Task: estimate the r2SCAN result for Mo3Ni (Cmmm).
Answer: magnetisation 0.015 T and spin polarisation at Fermi level -3 %

Task: estimate the r²SCAN+rVV10 result for Ba2KP (R3m).
Answer: magnetisation 0.040 T and spin polarisation at Fermi level 41 %